{"compound": "NiGa2VO6", "space_group": "C2/c, #15", "method": "r²SCAN+U", "V 3d PDOS per atom integrated over occupied states": 2.9, "VBM-referenced center of mass of the occupied V 3d partial DOS [eV]": -3.15, "O 2p PDOS per atom integrated over occupied states": 5.0, "VBM-referenced center of mass of the occupied O 2p partial DOS [eV]": -3.44}
{"compound": "Ca4YTe5", "space_group": "I4/mmm, #139", "method": "r²SCAN+rVV10", "Y 4d PDOS per atom integrated over occupied states": 2.2, "Te 5s PDOS per atom integrated over occupied states": 1.8, "tellurium 5s band centre (filled states only, Fermi level at zero) [eV]": -12.30, "Te 5p PDOS per atom integrated over occupied states": 5.2, "tellurium 5p band centre (filled states only, Fermi level at zero) [eV]": -3.88}
{"compound": "C12H18N4O6", "space_group": "P21/c, #14", "method": "r²SCAN+rVV10", "N 2p PDOS per atom integrated over occupied states": 3.2, "VBM-referenced center of mass of the occupied N 2p partial DOS [eV]": -3.87}
{"compound": "Mg(NO3)2·6H2O", "space_group": "P21/c, #14", "method": "r²SCAN+rVV10", "N 2p PDOS per atom integrated over occupied states": 1.8, "VBM-referenced center of mass of the occupied N 2p partial DOS [eV]": -7.66, "H 1s PDOS per atom integrated over occupied states": 0.4, "VBM-referenced center of mass of the occupied H 1s partial DOS [eV]": -6.83, "O 2p PDOS per atom integrated over occupied states": 4.8, "VBM-referenced center of mass of the occupied O 2p partial DOS [eV]": -3.25}
{"compound": "HfPt9Sn2", "space_group": "P4/mmm, #123", "method": "r²SCAN", "Sn 5p PDOS per atom integrated over occupied states": 2.5, "tin 5p band centre (filled states only, Fermi level at zero) [eV]": -5.44}
{"compound": "La2Co3ZnGe4", "space_group": "P-4m2, #115", "method": "r²SCAN", "La 5d PDOS per atom integrated over occupied states": 2.3, "lanthanum 5d band centre (filled states only, Fermi level at zero) [eV]": -2.75, "La 4f PDOS per atom integrated over occupied states": 0.2, "lanthanum 4f band centre (filled states only, Fermi level at zero) [eV]": -1.61, "Co 3d PDOS per atom integrated over occupied states": 7.9, "cobalt 3d band centre (filled states only, Fermi level at zero) [eV]": -1.66}
{"compound": "Zr2FeCoIr2Al2", "space_group": "P-4m2, #115", "method": "r²SCAN", "Ir 5d PDOS per atom integrated over occupied states": 8.0, "iridium 5d band centre (filled states only, Fermi level at zero) [eV]": -3.52, "Al 3p PDOS per atom integrated over occupied states": 2.4, "aluminum 3p band centre (filled states only, Fermi level at zero) [eV]": -3.67}
{"compound": "Ag2CuGeTe4", "space_group": "I-4, #82", "method": "r²SCAN+rVV10", "Ag 4d PDOS per atom integrated over occupied states": 9.8, "silver 4d band centre (filled states only, Fermi level at zero) [eV]": -4.13, "Cu 3d PDOS per atom integrated over occupied states": 9.7, "copper 3d band centre (filled states only, Fermi level at zero) [eV]": -2.50, "Ge 4s PDOS per atom integrated over occupied states": 1.5, "germanium 4s band centre (filled states only, Fermi level at zero) [eV]": -9.34}